Computed values

Mn2CaAs2 (P-3m1, #164) / rev-vdW-DF2 (remark: not the ground state; doubtful: it includes the strain energy of another functional's geometry) / formation enthalpy: -0.32 eV per atom
Ga3Al3TeSe2S3 (P31m) / rVV10 / formation enthalpy: -0.72 eV per atom
Tl-1212 Cu2PrBa2TlO7 / r2SCAN+U / formation enthalpy: -2.08 eV per atom
Co3PtZr2Si4 (P-4m2, #115) / r²SCAN / formation enthalpy: -0.80 eV per atom
WRuO4 (Cmmm, #65) / r2SCAN+U / formation enthalpy: -1.68 eV per atom
Ba5NaAs2O (I4/mcm, #140) / r2SCAN+rVV10 / formation enthalpy: -1.33 eV per atom
BaGe6N8 (Imm2) / r²SCAN / formation enthalpy: -0.36 eV per atom
Y6Sb3TeSe2 (C2/m, #12) / r²SCAN / formation enthalpy: -1.66 eV per atom
Au2PdCuIn2 (C2) / AM05 (remark: doubtful: it includes the strain energy of another functional's geometry) / formation enthalpy: -0.18 eV per atom
Ga4MnSc (Pmma, #51) / r²SCAN / formation enthalpy: -0.38 eV per atom
Ga2Sr3As4 (C2/c, #15) / r²SCAN / formation enthalpy: -1.06 eV per atom
AlBiBa2Te5 (Cmc21, #36) / r2SCAN+rVV10 / formation enthalpy: -1.20 eV per atom